Calculated properties

- Cs₂V₄O₉ (I4̄2d, no. 122), j: 0.1, double counting: following, bands: pbesol, kelvin: 600: PBEsol+DMFT at 600 K with J = 0.1 eV magnetic ions' share of the states at the poorer edge of the gap by DMFT, taken as 0 if there is no gap or a wide band sets it 0.00 %
- Cu₂CoSiO₅ (C2/m, no. 12): r2SCAN+DMFT at 600 K magnetic ions' share of the states at the poorer edge of the gap by DMFT, taken as 0 if there is no gap or a wide band sets it 55 %
- LiFe₄N₄ (P4̄, no. 81): r2SCAN+DMFT at 600 K with a fixed double counting magnetic ions' share of the states at the poorer edge of the gap by DMFT, taken as 0 if there is no gap or a wide band sets it 0.00 %
- WFe₂ (I4/mmm, no. 139), double counting: fixed, bands: r2scan, kelvin: 600: r2SCAN+DMFT at 600 K with a fixed double counting magnetic ions' share of the states at the poorer edge of the gap by DMFT, taken as 0 if there is no gap or a wide band sets it 0.00 %, mean lasting moment of the Fe atoms by DMFT 1.32 μB
- LaFeGa₄Ge₂ (P4/mmm, no. 123), double counting: fixed, bands: r2scan, kelvin: 600: r2SCAN+DMFT at 600 K with a fixed double counting magnetic ions' share of the states at the poorer edge of the gap by DMFT, taken as 0 if there is no gap or a wide band sets it 0.00 %
- Ta₂NbCo₉ (P3̄m1, no. 164), double counting: fixed, bands: r2scan, kelvin: 600: r2SCAN+DMFT at 600 K with a fixed double counting magnetic ions' share of the states at the poorer edge of the gap by DMFT, taken as 0 if there is no gap or a wide band sets it 0.00 %
- Hf₂MnIr (Fm3̄m, no. 225), double counting: fixed, bands: r2scan, kelvin: 600: r2SCAN+DMFT at 600 K with a fixed double counting magnetic ions' share of the states at the poorer edge of the gap by DMFT, taken as 0 if there is no gap or a wide band sets it 0.00 %
- NbFeGe (P6̄2m, no. 189), double counting: fixed, bands: pbesol, kelvin: 600: PBEsol+DMFT at 600 K with a fixed double counting magnetic ions' share of the states at the poorer edge of the gap by DMFT, taken as 0 if there is no gap or a wide band sets it 0.00 %
- Ti₁₂MnAl₃ (P6̄m2, no. 187), j: 0.55, double counting: fixed, bands: pbesol, kelvin: 600: PBEsol+DMFT at 600 K with J = 0.55 eV and a fixed double counting magnetic ions' share of the states at the poorer edge of the gap by DMFT, taken as 0 if there is no gap or a wide band sets it 0.00 %
- CuZn₃Ti₄N₈ (P1, no. 1), double counting: following, bands: pbesol, kelvin: 600: PBEsol+DMFT at 600 K magnetic ions' share of the states at the poorer edge of the gap by DMFT, taken as 0 if there is no gap or a wide band sets it 0.00 %
- NiNb₈Si₂Te₈ (I222, no. 23), double counting: fixed, bands: pbesol, kelvin: 600: PBEsol+DMFT at 600 K with a fixed double counting magnetic ions' share of the states at the poorer edge of the gap by DMFT, taken as 0 if there is no gap or a wide band sets it 0.00 %
- Mn₃ZnC (Pm3̄m, no. 221): PBEsol+DMFT at 600 K with a fixed double counting magnetic ions' share of the states at the poorer edge of the gap by DMFT, taken as 0 if there is no gap or a wide band sets it 0.00 %, mean lasting moment of the Mn atoms by DMFT 2.71 μB
- Mo₂Fe₂SiAs (Pmc2₁, no. 26), double counting: fixed, bands: r2scan, kelvin: 600: r2SCAN+DMFT at 600 K with a fixed double counting magnetic ions' share of the states at the poorer edge of the gap by DMFT, taken as 0 if there is no gap or a wide band sets it 0.00 %
- ReCo₂ (Fd3̄m, no. 227), double counting: fixed, bands: r2scan, kelvin: 600: r2SCAN+DMFT at 600 K with a fixed double counting magnetic ions' share of the states at the poorer edge of the gap by DMFT, taken as 0 if there is no gap or a wide band sets it 0.00 %
- LaCo₂Ni₃ (Pmma, no. 51), double counting: fixed, bands: pbesol, kelvin: 600: PBEsol+DMFT at 600 K with a fixed double counting magnetic ions' share of the states at the poorer edge of the gap by DMFT, taken as 0 if there is no gap or a wide band sets it 0.00 %
- BiNi4O8 (R-3m): r2SCAN+DMFT at 600 K magnetic ions' share of the states at the poorer edge of the gap by DMFT, taken as 0 if there is no gap or a wide band sets it 0.00 %